formula	space group	system	functional	remark	result
kieserite (MgSO₄·H₂O)	-	Cl_O defect, site 4e at 0 0.88 0.25, in the growth that favours it most	r2SCAN with HSE06 band edges	-	formation energy with Fermi level at valence band top (charge +1) -0.94 eV; formation energy with Fermi level at valence band top (charge -1) 7.11 eV
Bi₇Nb₃O₁₈	P1, #1	Sn_Bi defect, site 1a at 0.91 0.71 0.41, in the growth that favours it most	r2SCAN with HSE06 band edges	-	formation energy with Fermi level at valence band top (charge 0) 2.04 eV; formation energy with Fermi level at valence band top (charge -1) 3.42 eV
lithium aluminum hexafluoride	Pna2₁, #33	Liᵢ defect, in the growth that favours it most	r2SCAN with HSE06 band edges	further charges may be stable	formation energy with Fermi level at valence band top (charge +1) -6.38 eV; formation energy with Fermi level at valence band top (charge -1) 13.75 eV
Mg2OSe	Pmmn	Cl on O's site, in the growth that favours it most	r2SCAN with HSE06 band edges	-	formation energy with Fermi level at valence band top (charge +1) -0.66 eV; formation energy with Fermi level at valence band top (charge 0) 2.89 eV
M-terbium orthotantalate	-	Tb_Ta defect, in the growth that favours it most	r2SCAN with HSE06 band edges	further charges may be stable	formation energy with Fermi level at valence band top (charge 0) 4.13 eV; formation energy with Fermi level at valence band top (charge -1) 4.34 eV; formation energy with Fermi level at valence band top (charge -2) 5.92 eV
Mg3HgS4	Pmn21	interstitial H, in the growth that favours it most	r2SCAN with HSE06 band edges	-	formation energy with Fermi level at valence band top (charge +1) -0.47 eV; formation energy with Fermi level at valence band top (charge -1) 4.67 eV
ErMoO₄F	P2₁/c, #14	Mg_Er defect, in the growth that favours it most	r2SCAN with HSE06 band edges	further charges may be stable	formation energy with Fermi level at valence band top (charge 0) 2.54 eV; formation energy with Fermi level at valence band top (charge -1) 4.02 eV
Zn₂TeSe	I4̄2d, #122	Te_Se defect, in the growth that favours it most	r2SCAN+rVV10 with HSE06 band edges	-	formation energy with Fermi level at valence band top (charge 0) 0.08 eV
Ca3Ti2O7	Cmc21	Ti on Ca's site, site 8b at 0.19 0.24 0.08, in the growth that favours it most	r2SCAN with HSE06 band edges	further charges may be stable	formation energy with Fermi level at valence band top (charge +2) -6.97 eV; formation energy with Fermi level at valence band top (charge +1) -3.15 eV
Y₄C₇	P2₁/c, #14	B_C defect, site 4e at 0.3 0.65 0.24, in the growth that favours it most	r2SCAN with HSE06 band edges	further charges may be stable	formation energy with Fermi level at valence band top (charge +3) 1.24 eV; formation energy with Fermi level at valence band top (charge +2) 1.47 eV; formation energy with Fermi level at valence band top (charge +1) 1.92 eV; formation energy with Fermi level at valence band top (charge -1) 1.30 eV
BaCaMgAsP	Cmc21	P vacancy, in the growth that favours it most	r2SCAN+rVV10 with HSE06 band edges	further charges may be stable	formation energy with Fermi level at valence band top (charge +3) 0.63 eV; formation energy with Fermi level at valence band top (charge +2) -0.19 eV; formation energy with Fermi level at valence band top (charge +1) 0.03 eV; formation energy with Fermi level at valence band top (charge 0) 1.32 eV
distrontium zinc disilicate	P4̄2₁m, #113	N_O defect, site 2c at 0 0.5 0.84, in the growth that favours it most	r2SCAN with HSE06 band edges	further charges may be stable	formation energy with Fermi level at valence band top (charge 0) 2.72 eV; formation energy with Fermi level at valence band top (charge -1) 4.88 eV
MoSeS	P-3m1	N on Se's site, in the growth that favours it most	r2SCAN+rVV10 with HSE06 band edges	-	formation energy with Fermi level at valence band top (charge 0) 1.39 eV; formation energy with Fermi level at valence band top (charge -1) 1.56 eV
K-phase YSiO₂N	C2/c, #15	Eu_Y defect, site 4a at 0 0 0, in the growth that favours it most	r2SCAN with HSE06 band edges	By its imaginary polar vibration the perfect crystal would distort at 0 K, and these numbers are for the undistorted form	formation energy with Fermi level at valence band top (charge +1) -0.33 eV; formation energy with Fermi level at valence band top (charge 0) 0.43 eV; formation energy with Fermi level at valence band top (charge -1) 3.79 eV
Ba₁₃Sn₈Si₆As₂₂	I4̄2m, #121	Hᵢ defect, in the growth that favours it most	r2SCAN+rVV10 with HSE06 band edges	-	formation energy with Fermi level at valence band top (charge +1) 0.48 eV; formation energy with Fermi level at valence band top (charge -1) 1.93 eV
strontium dinitrate	Pa3̄, #205	F_O defect, in equilibrium with the phases into which the crystal would decompose	r2SCAN with HSE06 band edges	-	formation energy with Fermi level at valence band top (charge +1) 1.31 eV; formation energy with Fermi level at valence band top (charge 0) 2.44 eV; formation energy with Fermi level at valence band top (charge -1) 6.06 eV
hexagonal magnesium boronitride	-	Mgᵢ defect, in the growth that favours it most	r2SCAN with HSE06 band edges	further charges may be stable	formation energy with Fermi level at valence band top (charge +2) -1.61 eV
Ge₂SiS₄	P2₁/c, #14	Hᵢ defect, in the growth that favours it most	r2SCAN+rVV10 with HSE06 band edges	-	formation energy with Fermi level at valence band top (charge +1) -0.04 eV; formation energy with Fermi level at valence band top (charge 0) 1.96 eV; formation energy with Fermi level at valence band top (charge -1) 2.87 eV
Mg₂SnSiAs₄	I4̄, #82	Al_Sn defect, in the growth that favours it most	r2SCAN+rVV10 with HSE06 band edges	-	formation energy with Fermi level at valence band top (charge +1) 1.46 eV; formation energy with Fermi level at valence band top (charge 0) 1.22 eV; formation energy with Fermi level at valence band top (charge -1) 1.26 eV
Tb₃CuSnS₇	P6₃, #173	Hᵢ defect, in the growth that favours it most	r2SCAN with HSE06 band edges	-	formation energy with Fermi level at valence band top (charge +1) 0.30 eV; formation energy with Fermi level at valence band top (charge -1) 4.03 eV
Dy₃CuGeSe₇	P6₃, #173	V_Se defect, site 6c at 0.09 0.57 0.75, in the growth that favours it most	r2SCAN with HSE06 band edges	further charges may be stable	formation energy with Fermi level at valence band top (charge +2) 0.23 eV; formation energy with Fermi level at valence band top (charge +1) 1.03 eV; formation energy with Fermi level at valence band top (charge 0) 1.31 eV
MgBeSn2P4	I-4	Li on Be's site, in the growth that favours it most	r2SCAN with HSE06 band edges	-	formation energy with Fermi level at valence band top (charge 0) 1.54 eV; formation energy with Fermi level at valence band top (charge -1) 1.60 eV
Ga₃AlO₆	P1̄, #2	Ga_Al defect, in the growth that favours it most	r2SCAN with HSE06 band edges	-	formation energy with Fermi level at valence band top (charge 0) 0.12 eV
CaIr₂P₂	P3₂21, #154	C_P defect, in the growth that favours it most	r2SCAN with HSE06 band edges	-	formation energy with Fermi level at valence band top (charge +1) 1.05 eV; formation energy with Fermi level at valence band top (charge -1) 1.81 eV
HfS2	Fd-3m	O on S's site, in the growth that favours it most	r2SCAN with HSE06 band edges	-	formation energy with Fermi level at valence band top (charge +2) 1.42 eV; formation energy with Fermi level at valence band top (charge 0) 0.60 eV
CdZn3Se4	P-43m	Se on Cd's site, in the growth that favours it most	r2SCAN with HSE06 band edges	further charges may be stable	formation energy with Fermi level at valence band top (charge +2) 0.72 eV; formation energy with Fermi level at valence band top (charge +1) 1.01 eV; formation energy with Fermi level at valence band top (charge 0) 1.67 eV; formation energy with Fermi level at valence band top (charge -1) 3.52 eV; formation energy with Fermi level at valence band top (charge -2) 5.26 eV
potassium beryllium phosphate	Pna2₁, #33	Cl_O defect, site 4a at 0.25 0.04 0.23, in the growth that favours it most	r2SCAN with HSE06 band edges	further charges may be stable	formation energy with Fermi level at valence band top (charge +1) -1.26 eV; formation energy with Fermi level at valence band top (charge 0) 3.29 eV; formation energy with Fermi level at valence band top (charge -1) 7.79 eV
AgIn₂PSe₂	I4̄m2, #119	Sr_Ag defect, in the growth that favours it most	r2SCAN+rVV10 with HSE06 band edges	-	formation energy with Fermi level at valence band top (charge +1) 0.67 eV; formation energy with Fermi level at valence band top (charge 0) 1.52 eV
Dion–Jacobson layered perovskite CsBa₂Ta₃O₁₀	-	Oᵢ defect, in the growth that favours it most	r2SCAN with HSE06 band edges	-	formation energy with Fermi level at valence band top (charge +2) -0.27 eV; formation energy with Fermi level at valence band top (charge +1) 0.41 eV; formation energy with Fermi level at valence band top (charge 0) 1.88 eV; formation energy with Fermi level at valence band top (charge -1) 5.29 eV; formation energy with Fermi level at valence band top (charge -2) 7.67 eV
zinc blende gallium monoarsenide	-	Ta_Ga defect, in the growth that favours it most	r2SCAN with HSE06 band edges	-	formation energy with Fermi level at valence band top (charge +2) 1.93 eV; formation energy with Fermi level at valence band top (charge +1) 2.10 eV; formation energy with Fermi level at valence band top (charge 0) 2.63 eV; formation energy with Fermi level at valence band top (charge -1) 4.41 eV
Ag₂MgSnS₄	I4̄, #82	Sn_Mg defect, in the growth that favours it most	r2SCAN with HSE06 band edges	further charges may be stable	formation energy with Fermi level at valence band top (charge +2) -0.85 eV; formation energy with Fermi level at valence band top (charge +1) 0.07 eV; formation energy with Fermi level at valence band top (charge 0) 1.22 eV
Li₆Ho(BO₃)₃	P2₁/c, #14	Si_B defect, site 4e at 0.06 0.62 0.69, in the growth that favours it most	r2SCAN with HSE06 band edges	-	formation energy with Fermi level at valence band top (charge +1) -2.29 eV; formation energy with Fermi level at valence band top (charge 0) 2.36 eV; formation energy with Fermi level at valence band top (charge -1) 6.75 eV